{"formula": "monoclinic Sn2Au5Ag5", "sg": "C2/m", "xc": "r²SCAN", "interband imaginary permittivity ε″ at 0.5 eV": 129, "interband imaginary permittivity ε″ at 0.75 eV": 67, "interband imaginary permittivity ε″ at 1 eV": 41, "interband imaginary permittivity ε″ at 1.25 eV": 29, "interband imaginary permittivity ε″ at 1.5 eV": 21, "interband imaginary permittivity ε″ at 2 eV": 13}